First-principles data

According to DFT (r2SCAN), BaZn2P2 in I4/mmm (at 300 K) has a κL along a of 3.6 W m⁻¹ K⁻¹, a b-direction phonon thermal conductivity kph of 3.6 W m⁻¹ K⁻¹ and a lattice thermal conductivity along the c axis of 2.5 W m⁻¹ K⁻¹.

At the r2SCAN with HSE06 band edges level, H at an interstitial site in AlN shows a transition level ε(+/-) measured from the VBM of 3.20 eV and a transition level ε(+/-) measured down from the CBM of 2.40 eV.

At the r2SCAN+rVV10 level, trigonal Hf2Se3S in P-3m1 shows a single-layer thickness (outermost atoms, center to center) of 3.16 Å, a layer strain upon isolation from the bulk of 0.0 %, a repeat distance per layer in the bulk of 6.16 Å and a shortest interatomic distance between layers of 3.69 Å.

According to HSE06 with spin–orbit coupling, rhombohedral Bi3O3S in R-3 has an intrinsic conductivity normalised by the relaxation time τ at room temperature of 47 ×10¹⁸ per Ω m s, an intrinsic conductivity normalised by the relaxation time τ at 600 K of 53 ×10¹⁸ per Ω m s and an intrinsic conductivity normalised by the relaxation time τ at 900 K of 57 ×10¹⁸ per Ω m s.

According to DFT (r2SCAN), tetragonal BaPd2SbP in I4/mmm has an interband part of Im ε(ω) at a photon energy of 3 eV of 9.5 and an interband part of Im ε(ω) at a photon energy of 5 eV of 6.6.

According to r2SCAN+rVV10 shifted to the HSE06 gap, Cu2CdGeTe2Se2 in C2 has a zero-frequency electronic refractive index of 3.33, an optical permittivity ε_opt of 11.1, a RI at 589 nm of 3.36, a birefringence in the long-wavelength limit of 0.228, an optical anisotropy Δn (589 nm) of 0.581 and a direct absorption edge (α = 1 μm⁻¹) of 0.85 eV.

At the r2SCAN+rVV10 level, Ag2HgSnTe2Se2 in C2 shows a calculated density of 6.53 g/cc, an energy above the convex hull of competing phases of 39 meV atom⁻¹ and an E_coh of 2.82 eV/atom.

According to hybrid DFT (HSE06), orthorhombic Be5C2N6 in C222 has a formation energy from the elements of -0.32 eV/atom.